First-principles data

Crystal; Space group; Functional; MLIP atomic volume at 300 K with phonon contributions [Å^3/atom]
monoclinic scandium tungsten carbide (Sc2WC2); C2/c; a learned potential, at 300 K with vibrations, on a structure that the potential relaxed and DFT didn't; 13.84